Calculations on Y2(CN2)3 (yttrium cyanamide) (space group R-3c) with r2SCAN yield a m_h (∥ ab) of 3.7 mₑ and a m*_h,∥c of 2.1 mₑ.

With r2SCAN, we obtain for TbDyCu2O2Se2 (space group P4mm) a m_h (∥ ab) of 0.62 mₑ and a m*_h,∥c of 2.9 mₑ.

With r2SCAN+rVV10, we obtain for C8H14Cl2N2O2Pd (space group P-1) a m*_h (13° off [1−1−1]) of 20 mₑ.

Calculations on Li5BiS4 (space group Immm) with r2SCAN yield an effective mass of holes in the a direction of 0.37 mₑ and a m_h* along b of 0.40 mₑ.